Task: estimate the HSE06+D3 result for CuNCO [Cmcm, No. 63].
Answer: unit-cell volume 211.2 Å³ and number of formula units Z 4

Task: estimate the r²SCAN result for GaCo<sub>4</sub>Fe<sub>7</sub> [Cmmm, No. 65].
Answer: unit-cell volume 277.2 Å³ and number of formula units Z 2

Q: What does HSE give for tetragonal lanthanum vanadate?
A: The unit-cell volume is 363.1 Å³ and the number of formula units Z is 4.

Q: What does GGA-PBEsol give for MoW<sub>3</sub>GeSi<sub>7</sub> [P4mm, No. 99]?
A: The unit-cell volume is 162.3 Å³, the number of atoms in the cell is 12 and the volume per atom is 13.53 Å³.

Q: What does PET-MAD (a learned potential that was trained on r2SCAN), at its own relaxed structure and not DFT's give for rutile lead dioxide?
A: The unit-cell volume (Z = 2) is 85.02 Å³.

Task: estimate the r2SCAN+U result for TiNiBi<sub>2</sub>O<sub>6</sub> [R3, No. 146].
Answer: unit-cell volume (hexagonal axes, Z = 3) 374.4 Å³

Q: What does GGA-PBE give for Hg2SnSe2Te [I4/mmm]?
A: The unit-cell volume is 319.6 Å³, the number of formula units Z is 2 and the volume per atom is 26.63 Å³.

Q: What does HSE give for CaAg2S2 [P-3m1]?
A: The unit-cell volume is 104.4 Å³ and the number of atoms in the cell is 5.

Q: What does r2SCAN+rVV10 give for Fr<sub>3</sub>Rb<sub>2</sub>O<sub>8</sub> [C2/m, No. 12]?
A: The unit-cell volume is 640.9 Å³ and the number of atoms in the cell is 26.

Q: What does GGA-PBEsol give for bcc indium?
A: The unit-cell volume (2 atoms) is 51.46 Å³ and the volume per atom is 25.73 Å³.

Task: estimate the LAK result for BaSrTa2O6 [P4/mmm].
Answer: unit-cell volume 137.7 Å³ and number of formula units Z 1

Task: estimate the PET-OMAD-S (machine-learned potential) result for Sn<sub>4</sub>Sc<sub>3</sub>Si [P-6, No. 174].
Answer: unit-cell volume (8 atoms) 176.6 Å³

Q: What does MACE-MPA-0 (machine-learned potential) give for CdZnMg<sub>2</sub>SeTe<sub>3</sub> [Pm, No. 6]?
A: The unit-cell volume is 257.2 Å³ and the number of formula units Z is 1.

Task: estimate the r²SCAN result for titanium dioxide (TiO<sub>2</sub>) [P4<sub>2</sub>/n, No. 86].
Answer: unit-cell volume 426.0 Å³ and number of atoms in the cell 30

Q: What does BEEF-vdW give for FeIr3 [Pm-3m]?
A: The unit-cell volume is 56.21 Å³ and the number of atoms in the cell is 4.

Q: What does rVV10 give for CI<sub>2</sub>Se<sub>4</sub> [Pna2<sub>1</sub>, No. 33] (remark: doubtful: it relaxed to a cell whose proportions differ from the given one's by over 8%)?
A: The unit-cell volume is 844.5 Å³ and the number of atoms in the cell is 28.

Q: What does HSEsol give for In<sub>2</sub>Zn<sub>2</sub>S<sub>5</sub> [R3m, No. 160]?
A: The unit-cell volume (hexagonal axes, Z = 3) is 580.5 Å³ and the volume per atom is 21.50 Å³.

Q: What does r²SCAN give for WLu<sub>2</sub>O<sub>6</sub> [P312, No. 149]?
A: The unit-cell volume is 116.3 Å³ and the number of atoms in the cell is 9.

Q: What does BEEF-vdW give for LaAgSb2 [P4/nmm]?
A: The unit-cell volume (Z = 2) is 219.9 Å³ and the volume per atom is 27.49 Å³.

Task: estimate the r²SCAN result for SnGeCSi<sub>5</sub> [P222, No. 16].
Answer: unit-cell volume (Z = 1) 151.8 Å³

Task: estimate the PBEsol+SOC result for rock-salt lead selenide.
Answer: unit-cell volume 225.2 Å³, number of atoms in the cell 8 and volume per atom 28.15 Å³

Task: estimate the r²SCAN result for MoZn<sub>2</sub>BaN<sub>4</sub> [Pmn2<sub>1</sub>, No. 31].
Answer: unit-cell volume (16 atoms) 234.1 Å³ and volume per atom 14.63 Å³

Q: What does r²SCAN give for Zn<sub>4</sub>SSe<sub>3</sub> [P-6m2, No. 187]?
A: The unit-cell volume is 183.0 Å³ and the number of formula units Z is 1.

Task: estimate the MACE-MPA-0 (machine-learned potential) result for MnCoNi2 [F-43m].
Answer: unit-cell volume (Z = 4) 182.7 Å³

Q: What does GGA-PBEsol give for NbMoCo [I4mm]?
A: The unit-cell volume (6 atoms) is 85.16 Å³.

Task: estimate the r²SCAN result for AlPdAuZr [F-43m, No. 216].
Answer: unit-cell volume 276.7 Å³ and number of formula units Z 4

Q: What does r²SCAN give for CaIn2Te4 [I-4]?
A: The unit-cell volume is 555.8 Å³ and the number of atoms in the cell is 14.

Task: estimate the r²SCAN result for η-phase (Ni<sub>2</sub>Nb<sub>3</sub>Si).
Answer: unit-cell volume (96 atoms) 1386 Å³

Q: What does r²SCAN give for PbPd<sub>2</sub>Er [Fm-3m, No. 225]?
A: The unit-cell volume (Z = 4) is 314.1 Å³.

Task: estimate the TM result for lithium tetraselenophosphate (Li<sub>3</sub>PSe<sub>4</sub>) [I-42m, No. 121].
Answer: unit-cell volume 356.9 Å³, number of formula units Z 2 and volume per atom 22.31 Å³

Q: What does GGA-PBEsol give for RbO<sub>3</sub>Br [R3m, No. 160]?
A: The unit-cell volume (hexagonal axes) is 266.0 Å³, the number of atoms in the cell is 15 and the volume per atom is 17.73 Å³.

Q: What does r2SCAN+D4 give for GaF [P4/nmm]?
A: The unit-cell volume is 61.64 Å³, the number of formula units Z is 2 and the volume per atom is 15.41 Å³.